DFT results

compound; symmetry; functional; remark; M_tot [μB per formula unit]
Ti₆GaC₃; P2₁/m, #11; r²SCAN; -; 0.44
SrCrO2; P4/mmm; PBEsol+SOC; not the ground state; 2.90
Ba₂GdInTe₅; Cmc2₁, #36; BLYP; in its own antiferromagnetic order; 0.00
Ba3SrHgMn2O9; P321; r2SCAN+U; -; 0.00
KMn₂H₅; I222, #23; r²SCAN; -; 0.00
CuTi₂SbO₆; Cm, #8; r2SCAN+rVV10; -; 0.00
Rb₂InMnF₆; P-3m1, #164; r²SCAN; -; 0.00
ZnMnO₂; Pna2₁, #33; r2SCAN+U; -; 0.00